First-principles data

At the r²SCAN+rVV10 with HSE06 band edges level, a silicon-for-gallium substitution in Ga2InSb3 (#9) (Wyckoff 4a (0.0, 0.42, -0.0), at the chemical potential limit that most favors the defect) shows an E_form at the VBM (q = +1) of 0.36 eV and an E_form at the VBM (q = 0) of 1.00 eV.